First-principles data

r2SCAN+U+rVV10 run on Tc4Cu3CaO12 (Im-3) (remark: the magnetic order is undecided) finished: net magnetic moment = 0.00 μB/formula unit
DFT-PBE run on ScLiSe2 (R-3m) finished: net magnetic moment = 0.00 μB/formula unit
r2SCAN+U run on iron sesquioxide (Cc) finished: net magnetic moment = 0.00 μB/formula unit
DFT-PBEsol run on Rh3Bi3O11 (Pn-3) (remark: the magnetic order is undecided) finished: net magnetic moment = 1.08 μB/formula unit